First-principles data

| Compound | Symmetry | System | Theory | Remark | Result |
|---|---|---|---|---|---|
| Hf4PdAl | I422 | - | r2SCAN | - | interband ε_2 at 0.5 eV 99; interband ε_2 at 0.75 eV 83; interband ε_2 at 1 eV 52; interband ε_2 at 1.25 eV 36; interband ε_2 at 1.5 eV 30; interband ε_2 at 2 eV 17 |
| Pd2Bi | I4/mmm | - | r2SCAN | - | average volume per atom 18.6 Å3/atom |
| SnTeO4 | Pnc2 | - | HSE06 | - | computed minimum direct energy gap 3.12 eV; bandgap calculated with spin–orbit coupling (SOC) 2.89 eV; computed minimum direct band gap with spin-orbit coupling 3.08 eV |
| AgMgGaTe3 | Cm | - | r2SCAN and r2SCAN+rVV10 | - | clamped-ion dielectric permittivity ε(∞) 7.93; ε_ion 2.31; optical refractive index 2.82; birefringence δ 0.105; optical reflectivity at photon energies below E_g 0.227; electronic polarizability 31.3 Å³ per formula unit |
| Hf3O3N2 (110) | Cmcm | - | r2SCAN | - | VBM depth below vacuum 5.57 eV |
| RbKPdH2 | I4mm | - | PBEsol | - | single-crystal elastic constant C13 8.42 GPa; single-crystal elastic constant C33 33.71 GPa; single-crystal elastic constant C44 6.01 GPa; Poisson's ratio ν_H in the Hill approximation 0.279; isotropic aggregate V_P 2.888 km s⁻¹; polycrystalline transverse sound velocity 1.600 km s⁻¹ |
| InAsO3 | R3m | holes | r2SCAN + SOC | - | thermopower S with 1e+18 carriers/cm³ at 300 K 641 μV/K; thermopower S with 1e+19 carriers/cm³ at 300 K 444 μV/K; thermopower S with 1e+20 carriers/cm³ at 300 K 259 μV/K; thermopower S with 1e+21 carriers/cm³ at 300 K 144 μV/K |
| Ni2MnCl6 | C2/m | - | r2SCAN+U+rVV10 | - | average on-site plus induced spin moment μ_s per Ni 2 Bohr magnetons; average on-site plus induced spin moment μ_s per Mn 5 Bohr magnetons |
| La4NTeSe2 | Cmcm | - | r2SCAN+rVV10 | - | Drude plasma frequency 2.14 eV; Fermi-surface rms average of v_F 2.65 ×10⁵ m/s; ρλ 30.6 ×10⁻¹⁶ Ω m²; minimum plasma energy ħω_p 1.63 eV; largest principal plasma frequency 2.49 eV; figure of merit ρλ along the optimal transport axis 22.9 ×10⁻¹⁶ Ω m² |
| AlNbO4 | F-43m | P = 8 GPa | r2SCAN+D3(BJ)-ATM | without LO-TO splitting | maximum zone-center phonon frequency (no LO-TO splitting) 1149 1/cm |
| low quartz (SiO2) | - | K(i)-Al(Si) pair | HSE06 | the host may rearrange around Al_Si–K_i(-2); some electrons of Al_Si–K_i(-2) may be the host's own | metastable transition level ε(−/2−) measured from the VBM 5.90 eV; metastable transition level ε(−/2−) measured down from the CBM 1.89 eV |
| Fe3Ni4Pt4 | Immm | - | r2SCAN | - | average Fe Bader charge 0.75 e; average Ni Bader charge 0.16 e; average Pt Bader charge -0.72 e |
| Y2CoSe | Cmcm | - | r2SCAN | - | V_zz at the Co nucleus 2.75 ×10²¹ V/m²; Co-site field-gradient asymmetry parameter 0.67; magnitude of e²qQ/h at the Co site 28.0 MHz; highest ν_NQR(Co) 5.70 MHz; V_zz at the Se nucleus 1.15 ×10²¹ V/m²; Se-site field-gradient asymmetry parameter 0.51 |
| Ca3VI8 | R-3m | - | r2SCAN + SOC | - | MAE per unit volume 0.0093 MJ/m³; magnetocrystalline energy 0.027 meV per magnetic atom |
| FrCsAgAlCl6 | F-43m | - | r2SCAN+rVV10+SOC | - | formation energy per atom -1.87 eV atom⁻¹ |
| CaSc2Au3 | P4/mmm | - | r2SCAN | metallic, and in good metals electrons carry most of the heat | Wiedemann–Franz estimate of κ_e at T = 300 K 32 W/(m K); K/μ 2.72; longitudinal sound velocity 3.70 km s⁻¹; transverse elastic wave velocity v_t 1.84 km s⁻¹; mean acoustic wave velocity 2.07 km s⁻¹; θ_D 224 K; glass limit of κ_lat 0.55 W/(m K) |
| C11H11BrS3Si | P-1 | - | r2SCAN+rVV10 | - | formation energy relative to the convex hull 231 meV atom⁻¹; cohesive energy of the solid 4.67 eV atom⁻¹; crystal density 1.76 g/cm³ |
| R-3 SbI3(0001) on P-3m1 BaMg2Bi2(0001) | - | - | r2SCAN+rVV10 | - | interfacial work of separation 0.303 J/m^2; minimum distance across the interface d_min 3.00 Å; interface dipole (ID) 0.0220 eV |
| CaNiSi2 | R-3m | - | r2SCAN | - | distance between the nearest nickel and silicon atoms 2.32 Å; distance between the nearest calcium and silicon atoms 3.02 Å |
| TiNi2Ga | P4/mmm | - | MS0 | - | computed E_gap 0.00 eV |
| InSc2Hf | P4/mmm | - | r2SCAN | - | basal-plane ρλ 10.57 10⁻¹⁶ Ω m²; ρ_0 × λ (∥ c) 25.43 10⁻¹⁶ Ω m² |
| Ta2WS6 | C2/m | - | HSE06 | - | bandgap calculated with spin–orbit coupling (SOC) 0.00 eV |
| Li2PdF6 | P4_2/mnm | mobile holes (h⁺) | r2SCAN + SOC | The holes are so heavy that they may hop rather than move in bands, which the calculation assumes | thermopower S with 1e+18 carriers/cm³ at 600 K 834 μV/K; thermopower S with 1e+19 carriers/cm³ at 600 K 636 μV/K; thermopower S with 1e+20 carriers/cm³ at 600 K 437 μV/K; thermopower S with 1e+21 carriers/cm³ at 600 K 237 μV/K |
| Ga2Se5 | I4/m | - | r2SCAN and r2SCAN+rVV10 | - | static dielectric constant 23.4 |